AM05 run on Co3 Si1 in P63/mmc, hexagonal finished: electronic density of states near the Fermi level (within about 0.2 eV) = 1.143 states/eV per atom
r2SCAN meta-GGA run on ZrPt3Si2 in P6/mmm finished: electronic density of states near the Fermi level (within about 0.2 eV) = 0.752 states/eV per atom, modulus of rigidity (Hill average) = 49.53 GPa, VRH Young's modulus = 137.6 GPa, c11 = 255.9 GPa, c12 = 170.3 GPa, c13 = 164.1 GPa
WC run on Ni2 Sn4 Zn1 in R-3m, rhombohedral finished: electronic density of states near the Fermi level (within about 0.2 eV) = 0.385 states/eV per atom
DFT-LDA run on N2 Nb1 Ti1 in P4/mmm, tetragonal, (001)-plane biaxial strain: +1.6%, cell clamped out of plane finished: electronic density of states near the Fermi level (within about 0.2 eV) = 0.491 states/eV per atom, Fermi velocity averaged over the Fermi surface = 7.548 10⁵ m/s, average in-plane stress (σxx + σyy)/2 (tensile > 0) = 12.36 GPa
HSE06 hybrid DFT run on Al1 Ba1 Pd1 Si2 in I4mm, tetragonal finished: electronic density of states near the Fermi level (within about 0.2 eV) = 0.288 states/eV per atom, modulus of rigidity (Hill average) = 46.33 GPa, VRH Young's modulus = 115.6 GPa, c11 = 142.3 GPa, c12 = 43.31 GPa, c13 = 47.17 GPa
r2SCAN meta-GGA run on Co3 Ta4 in P6/mmm, hexagonal finished: electronic density of states near the Fermi level (within about 0.2 eV) = 0.874 states/eV per atom
LAK run on C2 Mo1 Si1 in Pmn21, orthorhombic finished: electronic density of states near the Fermi level (within about 0.2 eV) = 0.613 states/eV per atom
DFT-LDA run on S2 Se4 Ti1 W2 in P3m1, trigonal, [11-20] axis strained uniaxially by -1.2% finished: electronic density of states near the Fermi level (within about 0.2 eV) = 0.252 states/eV per atom